Computed values

La₃FeRu₂Co₆ (C2/m, No. 12) by SevenNet-0 (machine-learned potential) -> bulk modulus 96 GPa
Si₂(CN₂)N₂ (Aea2, No. 41) by DFT-r2SCAN -> energy above hull 85 meV/atom, cohesive energy 5.93 eV/atom, density 2.23 g/cm³
LaY2Cu2Al7 (R-3m) by DFT-r2SCAN -> phonon energy below which half of the resistivity at 77 K lies 16 meV
CdI2-type zirconium(IV) selenide, V_Zr by DFT-HSE06 -> transition level above valence band (+2/0) 0.09 eV, transition level below conduction band (+2/0) 0.87 eV, transition level above valence band (0/-2) 0.75 eV, transition level below conduction band (0/-2) 0.21 eV